Computed values

formula, space group, case, functional, remark, formation energy [eV per atom]
C13H17N3OS, P-1, -, r2SCAN+rVV10, -, -0.10
MgCo2Ga2, P4/m, -, r²SCAN, -, -0.12
InHfZn, I4mm, -, r2SCAN+rVV10, -, -0.13
RbAuS2, P4/mbm, -, LDA, -, -0.67
Fe2PtAu, "P4/mmm, tetragonal", -, SevenNet-l3i5 (machine-learned potential), -, -0.11
RbKCeCl6, "P-31c, trigonal", -, r2SCAN+rVV10, -, -2.32
Ta2Nb3Mo, Cmmm, -, r²SCAN, -, -0.04
SrTlO6I, "P312, trigonal", -, GGA-PBEsol, -, -1.20
C4Br4S3, P-1, -, PET-MAD-S 1.6+D3(BJ) (machine-learned potential), -, 0.06
LaCu2Sb2, "Cmcm, orthorhombic", -, r2SCAN+rVV10, -, -0.62
Ta2WSi2C5, "P3m1, trigonal", -, HSE, doubtful: it includes the strain energy of another functional's geometry, 0.15
NbVC, "P2_1/m, monoclinic", -, PET-OMat-S (machine-learned potential), -, -0.44
Sc2Rh4Pt2B, "I4/mmm, tetragonal", -, r²SCAN, -, -0.93
C10H10Br6CuN2, "P-1, triclinic", -, r2SCAN+rVV10, -, -0.12
Ta2MoWN2, "P4mm, tetragonal", "superlattice, 1/1 stacking", RPA@r2SCAN, -, -0.81
Y3ZrIr8, R3m, -, r²SCAN, -, -0.83